Formula  Symmetry  Case  Theory  Result
Al1 Ca2 O6 Sb1  P2₁/c  (001) face, outermost layer Ca₂O₂, subsurface 2 O, from the bulk band edges  r2SCAN meta-GGA  surface electron affinity 0.69 eV
H2 I1 Na3  -  (100) film, ~9 Å thick, indexed on the ordered crystal's axes  HSE06 hybrid DFT  electron affinity 0.97 eV